- ZnFeSi4O10 (P4/ncc): HSE theoretical band gap 4.25 eV
- rhombohedral KYO₂ (R-3m), mobile electrons: r²SCAN + SOC Seebeck coefficient at 600 K (doping 1e+18 per cm³) -640 μV/K, Seebeck coefficient at 600 K (doping 1e+19 per cm³) -442 μV/K, Seebeck coefficient at 600 K (doping 1e+20 per cm³) -249 μV/K, Seebeck coefficient at 600 K (doping 1e+21 per cm³) -90 μV/K
- NiZn2 (Cmmm): r²SCAN, Reuss's bound at 300 K Reuss bulk modulus at 300 K by r2SCAN 132.6 GPa
- film of P6₃/mmc Zr (0001) on R-3 NaBiO₃ (0001): r²SCAN+rVV10 (remark: this method failed a lab check: work of separation) work of separation 7.77 J/m²
- trigonal ZrSn₂Se₆ (P-3m1): HSE06+D3(BJ) theoretical smallest direct gap 1.481 eV, hole mass (harmonic mean over directions) 0.459 m_e, shear modulus (Hill average) 26.37 GPa, Young's modulus (Hill average) 65.28 GPa, elastic constant C11 123.9 GPa, elastic constant C12 30.22 GPa
- zircon gadolinium vanadate, (100) slab: r²SCAN+U adsorption energy of H on an anion -0.01 eV
- cubic RhSbSe (P2₁3): r²SCAN electrons per atom (filled shells, Se 4p) 4.4, band centre from the valence band top (filled shells, Se 4p) -3.59 eV
- monoclinic YAl₃N₄ (Cm): r²SCAN highest phonon frequency 837 cm-1, highest longitudinal phonon frequency at gamma 837 cm-1, mean phonon frequency 451 cm-1, Debye temperature of the mean phonon frequency 865 K, widest phonon gap 0 cm-1, zero point energy 83.8 meV/atom